Calculated properties

Task: estimate the DFT-r2SCAN result for RhZn2Al (I4/mmm).
Answer: σ_abs/V for a small spherical nanoparticle in water at λ = 400–700 nm 14 μm²/μm³ and σ_abs/V for a small spherical nanoparticle in water at λ = 700–1350 nm 7.4 μm²/μm³

Q: What does DFT-r2SCAN give for orthorhombic La-Pd-Sn compound LaPd2Sn (Pnma)?
A: The σ_abs/V for a small spherical nanoparticle in water at λ = 400–700 nm is 17 μm²/μm³ and the σ_abs/V for a small spherical nanoparticle in water at λ = 700–1350 nm is 4.4 μm²/μm³.

Task: estimate the DFT-r2SCAN result for orthorhombic calcium copper germanide Ca3Cu2Ge3 (Cmcm).
Answer: σ_abs/V for a small spherical nanoparticle in water at λ = 400–700 nm 15 μm²/μm³ and σ_abs/V for a small spherical nanoparticle in water at λ = 700–1350 nm 8.0 μm²/μm³

Q: What does DFT-r2SCAN give for Ta4CuP (P4/mcc)?
A: The σ_abs/V for a small spherical nanoparticle in water at λ = 400–700 nm is 11 μm²/μm³ and the σ_abs/V for a small spherical nanoparticle in water at λ = 700–1350 nm is 4.3 μm²/μm³.

Q: What does DFT-r2SCAN give for tetragonal W-Cr-Ga compound WCr2Ga (P4/mmm)?
A: The σ_abs/V for a small spherical nanoparticle in water at λ = 400–700 nm is 7.8 μm²/μm³ and the σ_abs/V for a small spherical nanoparticle in water at λ = 700–1350 nm is 2.9 μm²/μm³.

Task: estimate the DFT-r2SCAN result for Ta2Pd3Pt4 (C2/m).
Answer: σ_abs/V for a small spherical nanoparticle in water at λ = 400–700 nm 8.5 μm²/μm³ and σ_abs/V for a small spherical nanoparticle in water at λ = 700–1350 nm 4.0 μm²/μm³

Q: What does DFT-r2SCAN give for NbRhPtCu (I-4m2)?
A: The σ_abs/V for a small spherical nanoparticle in water at λ = 400–700 nm is 8.6 μm²/μm³ and the σ_abs/V for a small spherical nanoparticle in water at λ = 700–1350 nm is 3.7 μm²/μm³.

Task: estimate the DFT-r2SCAN result for orthorhombic Y-Pd-In compound YPd6In5 (Cmmm).
Answer: σ_abs/V for a small spherical nanoparticle in water at λ = 400–700 nm 22 μm²/μm³ and σ_abs/V for a small spherical nanoparticle in water at λ = 700–1350 nm 6.3 μm²/μm³